r²SCAN+rVV10 predicts that KNdTe₂ (R3̄m, rhombohedral) (at 300 K) has a lattice thermal conductivity of 2.9 W/(m K), an isotopically pure lattice thermal conductivity of 3.0 W/(m K), a lattice thermal conductivity in 100 nm grains of 2.3 W/(m K), a lattice thermal diffusivity of 2.6 mm²/s, an isochoric heat capacity of 1.10 MJ/(m³ K) and a heat capacity weighted anharmonic linewidth percent of frequency of 1.4.
DFT-r2SCAN predicts that Cu2Ga2TeS3 (C2) (at 600 K) has a lattice thermal conductivity (a) of 3.8 W/(m K), a lattice thermal conductivity (b) of 3.1 W/(m K) and a lattice thermal conductivity (c) of 3.6 W/(m K).
r²SCAN+rVV10 predicts that ordered Mg₀.₅Cd₀.₅Te (P3m1, trigonal) (at 300 K) has a lattice thermal conductivity of 5.6 W/(m K), an isotopically pure lattice thermal conductivity of 5.7 W/(m K), a lattice thermal conductivity in 100 nm grains of 2.8 W/(m K), a lattice thermal diffusivity of 4.7 mm²/s, an isochoric heat capacity of 1.17 MJ/(m³ K) and a heat capacity weighted anharmonic linewidth percent of frequency of 1.4.
r²SCAN+U gives SrNi₂(AsO₄)₂ (R3̄, rhombohedral) (at 300 K) a lattice thermal conductivity of 1.7 W/(m K), an isotopically pure lattice thermal conductivity of 1.8 W/(m K), a lattice thermal conductivity in 100 nm grains of 1.6 W/(m K), a lattice thermal diffusivity of 0.68 mm²/s and an isochoric heat capacity of 2.56 MJ/(m³ K).
DFT-r2SCAN gives SrGaS₃ (P1̄, triclinic) (at 300 K) a lattice thermal conductivity (a) of 1.6 W/(m K), a lattice thermal conductivity (b) of 2.1 W/(m K) and a lattice thermal conductivity (c) of 2.2 W/(m K).
r²SCAN+U gives SrCo₄O₈ (C2/m, monoclinic) (at 600 K) a lattice thermal conductivity (a) of 15 W/(m K), a lattice thermal conductivity (b) of 17 W/(m K) and a lattice thermal conductivity (c) of 5.4 W/(m K).
r²SCAN+rVV10 predicts that BaGd₂Te₄ (Pnma, orthorhombic) (at 600 K) has a lattice thermal conductivity of 0.80 W/(m K), an isotopically pure lattice thermal conductivity of 0.80 W/(m K), a lattice thermal conductivity in 100 nm grains of 0.69 W/(m K), a lattice thermal diffusivity of 0.70 mm²/s, an isochoric heat capacity of 1.15 MJ/(m³ K) and a heat capacity weighted anharmonic linewidth percent of frequency of 3.2.
r²SCAN+rVV10 predicts that AgCuIn₂Te₂Se₂ (C2, monoclinic) (at 300 K) has a lattice thermal conductivity of 2.1 W/(m K), an isotopically pure lattice thermal conductivity of 2.1 W/(m K), a lattice thermal conductivity in 100 nm grains of 1.2 W/(m K), a lattice thermal diffusivity of 1.5 mm²/s, an isochoric heat capacity of 1.40 MJ/(m³ K) and a heat capacity weighted anharmonic linewidth percent of frequency of 3.6.
r²SCAN+rVV10 predicts that Ba₂SrB₂S₆ (C2/m, monoclinic) (at 300 K) has a lattice thermal conductivity (a) of 1.4 W/(m K), a lattice thermal conductivity (b) of 0.86 W/(m K) and a lattice thermal conductivity (c) of 1.0 W/(m K).
DFT-r2SCAN predicts that MgPdF6 (P-31c) (at 300 K) has a lattice thermal conductivity of 7.6 W/(m K), an isotopically pure lattice thermal conductivity of 7.6 W/(m K), a lattice thermal conductivity in 100 nm grains of 5.4 W/(m K), a lattice thermal diffusivity of 2.7 mm²/s, an isochoric heat capacity of 2.82 MJ/(m³ K) and a heat capacity weighted anharmonic linewidth percent of frequency of 1.7.
DFT-r2SCAN predicts that Mg₃MnN₄ (Pmn2₁, orthorhombic) (at 600 K) has a lattice thermal conductivity (a) of 11 W/(m K), a lattice thermal conductivity (b) of 8.7 W/(m K) and a lattice thermal conductivity (c) of 11 W/(m K).
DFT-r2SCAN gives SrHfTeO₆ (P3̄1c, trigonal) (at 300 K) a lattice thermal conductivity of 5.7 W/(m K), an isotopically pure lattice thermal conductivity of 5.7 W/(m K), a lattice thermal conductivity in 100 nm grains of 3.8 W/(m K), a lattice thermal diffusivity of 2.7 mm²/s, an isochoric heat capacity of 2.12 MJ/(m³ K) and a heat capacity weighted anharmonic linewidth percent of frequency of 1.4.
DFT-r2SCAN gives SrAu₂S₄ (I4₁/a, tetragonal) (at 600 K) a lattice thermal conductivity of 3.9 W/(m K), an isotopically pure lattice thermal conductivity of 3.9 W/(m K), a lattice thermal conductivity in 100 nm grains of 2.4 W/(m K), a lattice thermal diffusivity of 2.2 mm²/s, an isochoric heat capacity of 1.78 MJ/(m³ K) and a heat capacity weighted anharmonic linewidth percent of frequency of 2.1.
r²SCAN+U gives BiMnInO₆ (P3̄1c, trigonal) (at 300 K) a lattice thermal conductivity (a) of 11 W/(m K), a lattice thermal conductivity (b) of 11 W/(m K) and a lattice thermal conductivity (c) of 9.6 W/(m K).
DFT-r2SCAN predicts that Ho₃Cu₃Sb₄ (I4̄3d, cubic) (at 600 K) has a lattice thermal conductivity of 1.1 W/(m K), an isotopically pure lattice thermal conductivity of 1.1 W/(m K), a lattice thermal conductivity in 100 nm grains of 0.87 W/(m K), a lattice thermal diffusivity of 0.57 mm²/s, an isochoric heat capacity of 1.91 MJ/(m³ K) and a heat capacity weighted anharmonic linewidth percent of frequency of 3.0.
DFT-r2SCAN gives La₃AgSiSe₇ (P6₃, hexagonal) (at 600 K) a lattice thermal conductivity (a) of 0.71 W/(m K), a lattice thermal conductivity (b) of 0.71 W/(m K) and a lattice thermal conductivity (c) of 1.0 W/(m K).
DFT-r2SCAN gives B-Ta2O5 (C2/c) (at 600 K) a lattice thermal conductivity of 4.6 W/(m K), an isotopically pure lattice thermal conductivity of 4.6 W/(m K), a lattice thermal conductivity in 100 nm grains of 3.6 W/(m K), a lattice thermal diffusivity of 1.5 mm²/s, an isochoric heat capacity of 3.17 MJ/(m³ K) and a heat capacity weighted anharmonic linewidth percent of frequency of 4.0.
DFT-r2SCAN gives Mg₃SeO₆ (R3̄, rhombohedral) (at 300 K) a lattice thermal conductivity (a) of 12 W/(m K), a lattice thermal conductivity (b) of 12 W/(m K) and a lattice thermal conductivity (c) of 13 W/(m K).
DFT-r2SCAN predicts that NdP5 (P21/m) (at 600 K) has a lattice thermal conductivity of 3.1 W/(m K), an isotopically pure lattice thermal conductivity of 3.1 W/(m K), a lattice thermal conductivity in 100 nm grains of 2.2 W/(m K), a lattice thermal diffusivity of 1.7 mm²/s, an isochoric heat capacity of 1.84 MJ/(m³ K) and a heat capacity weighted anharmonic linewidth percent of frequency of 2.4.
DFT-r2SCAN gives Hf₂(CN₂)N₂ (P3̄m1, trigonal) (at 300 K) a lattice thermal conductivity of 3.5 W/(m K), an isotopically pure lattice thermal conductivity of 3.5 W/(m K), a lattice thermal conductivity in 100 nm grains of 2.9 W/(m K), a lattice thermal diffusivity of 1.5 mm²/s, an isochoric heat capacity of 2.30 MJ/(m³ K) and a heat capacity weighted anharmonic linewidth percent of frequency of 3.7.
DFT-r2SCAN gives LiCu₂AsS₄ (I4̄2m, tetragonal) (at 300 K) a lattice thermal conductivity (a) of 4.7 W/(m K), a lattice thermal conductivity (b) of 4.7 W/(m K) and a lattice thermal conductivity (c) of 5.0 W/(m K).
r²SCAN+U predicts that BaLa₂Cr₂O₇ (I4/mmm, tetragonal) (at 600 K) has a lattice thermal conductivity (a) of 3.6 W/(m K), a lattice thermal conductivity (b) of 3.6 W/(m K) and a lattice thermal conductivity (c) of 3.2 W/(m K).
DFT-r2SCAN predicts that Rb₃TlIn₂O₆ (C2/m, monoclinic) (at 600 K) has a lattice thermal conductivity of 2.3 W/(m K), an isotopically pure lattice thermal conductivity of 2.3 W/(m K), a lattice thermal conductivity in 100 nm grains of 1.9 W/(m K), a lattice thermal diffusivity of 0.90 mm²/s, an isochoric heat capacity of 2.51 MJ/(m³ K) and a heat capacity weighted anharmonic linewidth percent of frequency of 6.4.
DFT-r2SCAN predicts that SrMg₃(P₂O₇)₂ (P2₁/c, monoclinic) (at 600 K) has a lattice thermal conductivity of 2.1 W/(m K), an isotopically pure lattice thermal conductivity of 2.1 W/(m K), a lattice thermal conductivity in 100 nm grains of 1.9 W/(m K), a lattice thermal diffusivity of 0.67 mm²/s, an isochoric heat capacity of 3.10 MJ/(m³ K) and a heat capacity weighted anharmonic linewidth percent of frequency of 3.4.